Computed values

We ran r2SCAN on Sc5Ge2 in R-3m and found that its unit cell volume (hexagonal axes, 21 atoms) is 435.5 Å³.

When Hg1 La1 Mg1 Pd2 in F222, orthorhombic is calculated with SevenNet-0 (machine-learned potential), the unit cell volume (Z = 4) is 437.1 Å³.